DFT results

- Ni6GeSb (P4/mmm, no. 123): DFT (r2SCAN) imaginary part of the interband dielectric function at 3 eV 9.1, imaginary part of the interband dielectric function at 5 eV 8.7
- Ba3(BO3)(PO4) (P63mc, no. 186), free holes: r2SCAN with spin–orbit coupling S at carrier concentration 1e+18 cm⁻³ and T = 600 K 689 uV/K, S at carrier concentration 1e+19 cm⁻³ and T = 600 K 491 uV/K, S at carrier concentration 1e+20 cm⁻³ and T = 600 K 292 uV/K, S at carrier concentration 1e+21 cm⁻³ and T = 600 K 101 uV/K
- RhPdCu2ZnAl3 (R3m, no. 160): RPBE RPBE adsorption energy of H -0.14 eV
- FeNiAs (P-62m, no. 189), spins parallel: DFT (PBEsol) atomic volume 11.9 Å³ per atom
- AgTlTe (Cmcm, no. 63): M06-SX (remark: doubtful) theoretical direct band gap 1.155 eV
- interface between TiN and Ge(111): r2SCAN with HSE06 band edges (remark: this method failed its lab check) φ_Bn 0.67 eV, φ_Bp -0.02 eV; vs measured: TiN on Ge: Schottky barrier for electrons = 0.18 eV (n-type, sputtered, annealed at 350 C, 1 nm Ti-Ge-N interlayer), Schottky barrier for holes = 0.5 eV (p-type, sputtered, annealed at 350 C, 1 nm Ti-Ge-N interlayer)
- MnSO4 (Cmcm, no. 63), -2.4% biaxial strain in the (001) plane: PET-OMat-S (machine-learned potential) lowest zone-centre optic mode frequency (negative when imaginary) 48.95 cm-1
- BaCu3 (R-3m): vdW-DF-cx (remark: doubtful) average electron speed at the Fermi level 4.529 10⁵ m/s
- ScMg2CSb (P4/mmm, no. 123): DFT (r2SCAN) principal component of the electric field gradient at the scandium site -12.6 ×10²¹ V/m², asymmetry parameter of the electric field gradient at Sc 0.00, magnitude of the Sc quadrupole coupling constant 67.0 MHz, frequency of the uppermost Sc NQR line 14.4 MHz, principal component of the electric field gradient at the magnesium site -4.86 ×10²¹ V/m², asymmetry parameter of the electric field gradient at Mg 0.15
- NiP2Se7 (C2, no. 5): r2SCAN+rVV10 density ρ 4.71 g/cm³, formation energy ΔE_cp relative to the most competing phases 107 meV atom⁻¹, crystal binding energy relative to isolated atoms 3.14 eV/atom
- MgSnP (P4/nmm, no. 129), (100)-oriented surface, 8.8 Å film: r2SCAN+SOC (remark: doubtful: it includes the strain energy of another functional's geometry) surface formation energy 0.52 J/m2
- AgCuGeSe3 (Cc, no. 9): DFT (r2SCAN) energy above the hull (EAH) 20 meV atom⁻¹, crystal binding energy relative to isolated atoms 3.30 eV/atom, density ρ 5.66 g/cm³
- Cr2O3 (Pbcn): r2SCAN+U electron effective mass m_n* (density of states) 8.5 m_0, effective density of states in the conduction band at 300 K 6.2e+20 cm^-3, energy offset of the next same-spin conduction band 0.00 eV, effective mass of holes 10 m_0, valence band DOS mass 14 m_0, valence band effective density of states N_v at 300 K 1.3e+21 cm^-3
- CuInO3 (R3m, no. 160): DFT (r2SCAN) bulk resistivity times mean free path along the axis where the product is largest 37.2 ×10⁻¹⁶ Ω m²
- Sc5Ni4Ga (P4/mmm, no. 123): DFT (r2SCAN) electron–phonon coupling constant λ 0.35, proportion of the total e-ph coupling strength λ carried by the three lowest-lying branches 28 %, T_c 0.00 K, anisotropic T_c 0.00 K, electronic heat capacity coefficient renormalised by electron-phonon coupling 20 mJ/(K² mol of formula units), DOS at E_F summed over both spin channels 0.63 per eV per atom
- HgSbP (P3m1, no. 156), Ge_Sb, 1 in 9: PET-OMAD-S (machine-learned potential) substitution energy E_sub -0.03 eV
- amorphous Co65Si18Zr17: DFT (r2SCAN) (remark: a learned potential made the glass) density ρ 7.634 g/cm³, energy of formation ΔE_f -0.218 eV/atom
- GaAl4 (R-3m, no. 166): DFT (r2SCAN) C11 125 GPa, C12 67.4 GPa, C13 63.6 GPa, C33 123 GPa, C44 22.0 GPa, C14 -2.8 GPa
- VMoSi3Ge (Cm, no. 8): DFT (LDA) (remark: doubtful: it includes the strain energy of another functional's geometry) energy relative to the composition-weighted average of VMoSi4 and VMoGe4 in their C2/m forms 18.25 meV atom⁻¹
- Sb(0001)/rock salt-type NaF(001) stack: r2SCAN+rVV10 separation between the metal and substrate slabs 3.55 angstrom
- CoFe6 (R-3m): MACE-MPA-0 (machine-learned potential) lowest zone-centre optic mode frequency (negative when imaginary) 38.56 cm-1
- Mg2Ge2As3P (C2, no. 5), electron carriers: HSE06 with spin–orbit coupling S at carrier concentration 1e+18 cm⁻³ and T = 600 K -570 uV/K, S at carrier concentration 1e+19 cm⁻³ and T = 600 K -387 uV/K, S at carrier concentration 1e+20 cm⁻³ and T = 600 K -241 uV/K, S at carrier concentration 1e+21 cm⁻³ and T = 600 K -110 uV/K
- Ca3Al2In4 (C2/m): HSEsol DOS within ~0.2 eV of E_F 0.315 states/eV per atom
- Na2Mg3F8 (R-3m): DFT (r2SCAN) shear modulus 27 GPa, elastic modulus (E) 70 GPa